At the r²SCAN level, Yb2RhIrO6 (C2/m) shows a saturation magnetisation μ_0M_s of 0.21 T and a spin polarization at EF of -99 %.
According to HSE06, AgSc2S4 (Fd-3m) has a calculated VBM–CBM gap of 0.00 eV.
According to r²SCAN, perovskite DyGaO3 has an elastic constant C44 of 101 GPa, an elastic constant C55 of 84.2 GPa and an elastic constant C66 of 133 GPa.
According to HSE06, Cu2GeTe3 (Imm2) (under 2 GPa) has a volume of 26.1 Å³ per atom.